Computed values

AgAu3S2 (R-3m) by r²SCAN+SOC => intrinsic Seebeck coefficient at 900 K with DOS scattering -774 uV/K
monoclinic ordered SnTe0.25S0.75 (#6) by HSE06+SOC => intrinsic Seebeck coefficient at 600 K with DOS scattering 279 uV/K, intrinsic Seebeck coefficient at 900 K with DOS scattering 250 uV/K
monoclinic Sn2BaS3 (#11) by HSE06+SOC => intrinsic Seebeck coefficient at 900 K with DOS scattering 154 uV/K
perovskite BaZrS3 (Pnma) by HSE06+SOC => intrinsic Seebeck coefficient at 900 K with DOS scattering -927 uV/K
rhombohedral ZnNdPO (#166) by r²SCAN+SOC => intrinsic Seebeck coefficient at 900 K with DOS scattering 528 uV/K
tetragonal Ca5Ge3 (#140) by r²SCAN+SOC (remark: The undoped crystal's own electrons and holes change the coefficient by 10 μV/K or more up to 10²¹ per cm³ at 300 K, up to 10²¹ at 600 K and up to 10²¹ at 900 K, and the second set's often at heavier doping and lower temperature too. Those values, of which some even have their sign reversed, hang on the overlap, and on giving electrons and holes the same relaxation time. r2SCAN can close a real gap. HSE06 gives these bands no gap) => intrinsic Seebeck coefficient at 300 K with DOS scattering -89 uV/K, intrinsic Seebeck coefficient at 600 K with DOS scattering -61 uV/K, intrinsic Seebeck coefficient at 900 K with DOS scattering -59 uV/K
hexagonal Ga2CuAgO4 (#187) by r²SCAN+SOC (remark: The undoped crystal's own electrons and holes change the coefficient by 10 μV/K or more up to 10¹⁹ per cm³ at 600 K and up to 10²⁰ at 900 K, and the second set's often at heavier doping and lower temperature too. Those values, of which some even have their sign reversed, hang on the gap, and on giving electrons and holes the same relaxation time. r2SCAN usually makes a gap too narrow. HSE06 gives these bands a gap of 1.64 eV) => intrinsic Seebeck coefficient at 600 K with DOS scattering -469 uV/K, intrinsic Seebeck coefficient at 900 K with DOS scattering -310 uV/K
BaPdAs2 (Cmcm) by r²SCAN+SOC (remark: The undoped crystal's own electrons and holes change the coefficient by 10 μV/K or more up to 10²¹ per cm³ at 300 K, up to 10²¹ at 600 K and up to 10²¹ at 900 K, and the second set's often at heavier doping and lower temperature too. Those values, of which some even have their sign reversed, hang on the overlap, and on giving electrons and holes the same relaxation time. r2SCAN can close a real gap) => intrinsic Seebeck coefficient at 600 K with DOS scattering -13 uV/K, intrinsic Seebeck coefficient at 900 K with DOS scattering -17 uV/K